Simulation summary

crystal  symmetry  method  result
ZnKP  P4/nmm, no. 129  r2SCAN meta-GGA  conventional cell volume (Z = 2) 134.0 Å³
LiMnAs  P4/nmm  DFT (PBEsol)  conventional cell volume (Z = 2) 100.0 Å³; volume per atom 16.67 Å³
Ga4AlInAs2Sb4  No. 5  DFT-LDA  conventional cell volume (24 atoms) 644.2 Å³; volume per atom 26.84 Å³
Fr2WOCl5  I4mm  DFT (PBEsol)  conventional cell volume 540.2 Å³; number of formula units Z 2; volume per atom 30.01 Å³
PuHg$_2$F$_4$  C2/m, no. 12  r2SCAN meta-GGA  conventional cell volume (14 atoms) 361.3 Å³
NiPtCoFe$_3$  P4mm, no. 99  PET-OMat-S (machine-learned potential)  conventional cell volume (6 atoms) 74.26 Å³; volume per atom 12.38 Å³
HgBaO$_2$  R$\bar{3}$m, no. 166  AM05  conventional cell volume (hexagonal axes, Z = 3) 291.1 Å³; volume per atom 24.26 Å³
CoMgO$_2$  Cm, no. 8  SevenNet-l3i5 (machine-learned potential)  conventional cell volume 293.4 Å³; number of formula units Z 6
PbCsCl$_3$  R3m, no. 160  DFT (PBEsol)  conventional cell volume (hexagonal axes, 15 atoms) 530.6 Å³; volume per atom 35.37 Å³
cubic K$_2$SiH$_6$  Fm$\bar{3}$m, no. 225  PET-OMAD-S (machine-learned potential)  conventional cell volume (Z = 4) 451.5 Å³
Sc2PC  R-3m  HSE06 hybrid DFT  conventional cell volume (hexagonal axes) 185.4 Å³; number of formula units Z 3
PbPtCs  P2$_1$/m, no. 11  DFT (PBEsol)  conventional cell volume (6 atoms) 206.5 Å³